Calculated properties

At the r2SCAN+rVV10 level, Rb2O2 (space group Immm) shows a conventional cell volume of 172.2 Å³ and a number of formula units Z of 2. According to r2SCAN, Rh2NbAl (space group P4/mmm) has a conventional cell volume (Z = 1) of 57.72 Å³. According to PBEsol+D3, CsNa2P (space group Fm-3m) has a conventional cell volume (16 atoms) of 417.0 Å³ and a volume per atom of 26.06 Å³. At the PBE level, LuGa3O6 (space group Cm) shows a conventional cell volume (20 atoms) of 241.8 Å³. At the PBEsol level, Lu2AuO2 (space group I4/mmm) shows a conventional cell volume (Z = 2) of 162.2 Å³. At the r2SCAN+rVV10 level, AlB2 (space group P6/mmm) shows a conventional cell volume (Z = 1) of 25.32 Å³. According to PBEsol, Ta5WCo4 (space group P4/mmm) has a conventional cell volume (Z = 1) of 143.5 Å³. According to rev-vdW-DF2, Hf2MoPt (space group P4/mmm) has a conventional cell volume of 72.03 Å³ and a number of atoms in the cell of 4.